crystal  symmetry  functional  unit cell volume (8 atoms) [Å³]  volume per atom [Å³]
HgF  #139  MS2  147.9  18.49